Q: What does DFT (r2SCAN) give for Cr$_{4}$Nb$_{2}$C$_{3}$ (Pmma, No. 51)?
A: The total spin moment is 0.00 μB/formula unit.

Task: estimate the r2SCANh result for TlBi16Mg7O48 (Fmmm).
Answer: net magnetic moment per formula unit 0.00 μB

Q: What does r2SCAN+U give for cubic FeCsO$_{2}$?
A: The magnetic moment is 0.00 μB/formula unit.

Task: estimate the DFT-PBE result for vanadium(IV) selenide (P-3m1, No. 164).
Answer: magnetic moment per formula unit 0.00 μB

Q: What does DFT-PBE give for ScLaSe$_{3}$ (Pnma, No. 62)?
A: The net moment per formula unit is 0.00 μB.

Task: estimate the DFT (LDA) result for beta-MnNi.
Answer: total spin moment 4.33 μB per formula unit

Task: estimate the DFT (r2SCAN) result for GaOsCoTi (F-43m, No. 216).
Answer: net magnetic moment per formula unit 0.00 μB

Q: What does r2SCAN+rVV10 give for ZnMgAs$_{2}$ (C2/m, No. 12)?
A: The magnetic moment is 0.00 μB/formula unit.